Computed values

## intermetallic WPdPt2 [P4/mmm]
r²SCAN results
(ρλ)_max (worst transport axis): 10.6 ×10⁻¹⁶ Ω m²

## carbon dioxide-III, [100] axis strained by +2.4%, remaining dimensions unchanged
HSE06+BSE results
lowest direct exciton binding energy: 4.913 eV
refractive index at 589 nm including excitonic effects: 1.494
experiment: unstrained CO2 (solid, Pa-3): refractive index = 1.41 (at 589 nm)

## RbCu3S2 (rubidium copper sulfide) [C2/m], n-type carriers
HSE06 + spin-orbit coupling results
Seebeck coefficient (1e+18 cm⁻³ doping, 600 K): -428 μV/K
Seebeck coefficient (1e+19 cm⁻³ doping, 600 K): -236 μV/K
Seebeck coefficient (1e+20 cm⁻³ doping, 600 K): -86 μV/K

## intermetallic HfZr2Zn [P4/mmm]
r²SCAN results
ε′(633 nm): -8.4
Im(ε) at 633 nm: 25

## intermetallic LaSn2 [Cmmm]
r²SCAN results
phonon energy at 50% accumulation of the 77 K electrical resistivity: 7.9 meV

## Lu2O2(O2) [C2/m], temperature: 300 K
r²SCAN results
phonon thermal conductivity along the a axis: 22 W/m·K
lattice thermal conductivity along the b axis: 22 W/m·K
phonon thermal conductivity parallel to c: 18 W/m·K

## Ti2GaN (titanium gallium nitride) [P63/mmc]
r2SCAN, for the best-conducting or the mean polarisation results
remark: above a zero of ε1 at 0.64 eV that is too damped to count
lowest plasmon excitation energy (polarization-averaged or polarized along the best-conducting direction): 15.79 eV

## ZnPdScO4 [C2/c]
r2SCAN shifted to the HSE06 gap results
n(0): 2.39
electronic part of the relative permittivity (ε_el): 5.71
589 nm refractive index: 2.79
Δn (long-wavelength limit): 0.112
birefringence Δn at 589 nm: 0.520
direct absorption onset at α = 1 μm⁻¹: 2.17 eV

## In(001) [I4/mmm] deposited on TiAlN2(110) [P4/mmm] [rock salt (100)], lattice match 3
r2SCAN+rVV10 results
work of interfacial separation: 0.892 J/m²
minimum interfacial distance: 2.83 Å
interfacial contact potential: 1.60 eV

## NbVCN [P-6m2]
LAK results
theoretical energy gap: 0.00 eV

## Na3Sr2PaSe6 (sodium strontium protactinium selenide) [C2/m]
r2SCAN+rVV10 results
volume per atom: 27.4 Å³ per atom

## Tl2ZrTe3 [C2/m]
r2SCAN+rVV10 results
shear modulus: 19 GPa
Young's modulus: 48 GPa

## Bi7CrSb24S48 [P1]
r2SCAN+rVV10 results
remark: the magnetic order is undecided
maximum local magnetic moment: 2.69 μ_B
volume magnetization μ_0M: 0.02 T
FM stabilisation energy against the most favourable competing order: 0.0 meV per magnetic atom

## Al2BiAs (aluminum bismuth arsenide) [I-42d]
r2SCAN+rVV10 and r2SCAN results
electron polaron coupling constant α: 0.071
polaron binding energy E_pol (electron): 2.8 meV
Fröhlich α (holes): 0.147
hole-polaron binding energy E_b: 5.8 meV
effective LO phonon energy ħω_LO: 39 meV

## intermetallic Sc4CoAu [C2/c]
r²SCAN results
magnetic moment per atom: 0.00 Bohr magnetons per atom

## ZnZrTe3 (zinc zirconium telluride) [C2/m]
r2SCAN+rVV10 results
volume per atom: 30.4 Å³ per atom

## intermetallic La2Ni3GaSn4 [P-4m2]
r²SCAN results
mass density: 7.89 g/cm³

## AuTa2S6 (gold tantalum sulfide) [C2/m]
r2SCAN+rVV10 results
remark: metallic, and in good metals electrons carry most of the heat
B/G ratio: 1.77
longitudinal sound velocity: 3.47 km/s
shear wave velocity: 1.97 km/s
average acoustic velocity: 2.19 km/s
Debye temperature (Θ_D): 240 K
κ_min: 0.56 W/m·K

## baddeleyite (zirconium dioxide), La replacing Zr paired with N replacing O
HSE06 results
remark: the host may rearrange around La_Zr–N_O(+4)
transition level ε(+4/+3) measured from the VBM: 1.11 eV
transition level ε(+4/+3) measured down from the CBM: 4.10 eV

## K2Tl2Te2Se [C2/m]
r2SCAN+rVV10 results
absorptive part of the interband relative permittivity at 0.5 eV: 12
absorptive part of the interband relative permittivity at 0.75 eV: 11
absorptive part of the interband relative permittivity at 1 eV: 14
absorptive part of the interband relative permittivity at 1.25 eV: 15
absorptive part of the interband relative permittivity at 1.5 eV: 8.7
absorptive part of the interband relative permittivity at 2 eV: 3.7

## Mn2VF6 (manganese vanadium fluoride) [P42/mnm]
r2SCAN+U shifted to the HSE06 gap results
n(0): 1.52
electronic part of the relative permittivity (ε_el): 2.30
589 nm refractive index: 1.53
Δn (long-wavelength limit): 0.016
birefringence Δn at 589 nm: 0.015
Abbe no.: 58

## indium(III) phosphide, Si hopping between interstitial positions, doubly positive
r²SCAN results
three-dimensional migration energy: 1.26 eV

## K2TaBr6 [P21/c]
r2SCAN+rVV10 results
first-neighbor distance r(Ta–Br): 2.55 Å
first-neighbor distance r(K–Br): 3.29 Å

## LiGaSnO4 (lithium gallium tin oxide) [Imma]
r2SCAN + spin-orbit coupling results
spin-splitting energy ΔE (VB): 0.00 meV
spin-splitting coefficient α_VB: 0.00 eV Å
conduction-band spin splitting: 0.00 meV
linear spin-splitting coefficient of the conduction band: 0.00 eV Å